At the r2SCAN level, W₃MoS₇O (#6) (remark: doubtful: it includes the strain energy of another functional's geometry) shows an E_form of -1.0 eV atom⁻¹.
At the r2SCAN level, TaRhZn (#107) shows an E_form of -0.3 eV atom⁻¹.
At the r2SCAN level, Sc₂NiIr (#123) shows an E_form of -0.8 eV atom⁻¹.
According to r²SCAN+rVV10, Cs₂SeI₄ (#139) has an E_form of -1.0 eV atom⁻¹.
At the r²SCAN+rVV10 level, Co(BC₄N₄)₂·2H₂O (#5) shows an E_form of -0.1 eV atom⁻¹.
At the r²SCAN+rVV10 level, Cs₃LaI₆ (#84) shows an E_form of -1.8 eV atom⁻¹.
According to r2SCAN, RbAuF2 (P63/mmc) has an E_form of -1.8 eV atom⁻¹.
At the r2SCAN level, SrCoNb2N4 (Cmcm) shows an E_form of -1.0 eV atom⁻¹.
According to r2SCAN, MnFeGa (#156) has an E_form of -0.2 eV atom⁻¹.
According to r2SCAN, Hf₄TiC₅ (#166) has an E_form of -1.0 eV atom⁻¹.
According to HSE06, Sr₂HfBiO₆ (#14) (remark: doubtful: it includes the strain energy of another functional's geometry) has an E_form of -2.5 eV atom⁻¹.
At the PBEsol level, KRbAuBr₃I (#6) shows an E_form of -1.1 eV atom⁻¹.
At the r²SCAN+U level, LiUBrF4 (C2/m) shows an E_form of -3.3 eV atom⁻¹.
According to r²SCAN+rVV10, HgGeBr₂ (#160) has an E_form of -0.3 eV atom⁻¹.
At the r²SCAN+rVV10 level, Li₃Zn₂SbO₆ (#12) shows an E_form of -1.9 eV atom⁻¹.
At the HSE06 level, Mg₃CdZn₄S₈ (#156) (remark: doubtful: it includes the strain energy of another functional's geometry) shows an E_form of -1.1 eV atom⁻¹.
According to r²SCAN+rVV10, BaSr₂As₄ (#43) has an E_form of -1.2 eV atom⁻¹.
At the r²SCAN+U level, Tl3CrF6 (P21/c) shows an E_form of -2.4 eV atom⁻¹.
At the HSE06 level, Au₃PSe₄ (#31) shows an E_form of 0.0 eV atom⁻¹.
Experiment gives CaAl2 (Fd-3m) a formation enthalpy of -100 kJ/mol, or -0.346 eV/atom. According to r²SCAN+D3, C15 CaAl₂ (#227) has an E_form of -0.4 eV atom⁻¹.
At the r2SCAN level, Zr₄NiAu (#124) shows an E_form of -0.3 eV atom⁻¹.
According to r²SCAN+rVV10, AsOF (#9) has an E_form of -1.7 eV atom⁻¹.
At the r2SCAN level, LiTlUS3 (Cmcm) shows an E_form of -1.4 eV atom⁻¹.
When MnAs (P63/mmc) is measured, the formation enthalpy is -13.7 kcal/mol (298 K). At the r2SCAN level, alpha-MnAs shows an E_form of -0.4 eV atom⁻¹.
According to r²SCAN+D3(BJ), HfZr₃F₈ (#160) has an E_form of -3.1 eV atom⁻¹.
At the r2SCAN level, Ti₃Cd₂Al (#99) shows an E_form of -0.1 eV atom⁻¹.
At the r2SCAN level, CuAuNb2S4 (P-3m1) shows an E_form of -0.9 eV atom⁻¹.
As measured, V3Sn (Pm-3n) has a formation enthalpy of -66.9 kJ/mol (cubic, 298 K). According to OFR2, A15 V₃Sn has an E_form of -0.1 eV atom⁻¹.
At the r2SCAN level, NaInSn₃Ge₂ (#18) shows an E_form of -0.1 eV atom⁻¹.
At the rev-vdW-DF2 level, Ti₂S₂SeTe (#8) shows an E_form of -1.2 eV atom⁻¹.
According to r²SCAN+rVV10, ZrTeSe₄ (#12) has an E_form of -0.8 eV atom⁻¹.
According to PBEsol, CdZn₄S₂Se₃ (#160) has an E_form of -0.7 eV atom⁻¹.